First-principles data

Compound & Space group & Method & Result \\
\hline
intermetallic Ir$_{5}$CoAl$_{4}$ & P4/mmm, #123 & r2SCAN meta-GGA & cell volume 133.3 Å³; number of atoms in the cell 10 \\
Ta$_{2}$SbO$_{7}$ & Cc, #9 & r2SCAN+rVV10 & conventional cell volume 977.6 Å³; number of formula units Z 8 \\
ordered Zn$_{0.5}$Hg$_{0.5}$TiO$_{3}$ & R3, #146 & DFT-LDA & unit-cell volume (hexagonal axes) 324.4 Å³; number of atoms in the cell 30; volume per atom 10.81 Å³ \\
Y$_{3}$AsSe$_{3}$ & Immm, #71 & r2SCAN+rVV10 & unit cell volume 3086 Å³; number of atoms in the cell 112 \\
intermetallic LiYSn$_{2}$ & I4/mmm, #139 & r2SCAN+D3(BJ)+SOC & unit cell volume 187.9 Å³; number of atoms in the cell 8 \\
Mg$_{2}$Sn$_{2}$GeO$_{8}$ & C2/m, #12 & MACE-MPA-0 (machine-learned potential) & conventional cell volume (Z = 2) 316.8 Å³ \\
SnGeO4 & P-421m & GGA-PBEsol & cell volume V (12 atoms) 129.2 Å³ \\
rutile MnF2 & P42/mnm & DFT-LDA & unit cell volume 73.02 Å³; number of atoms in the cell 6 \\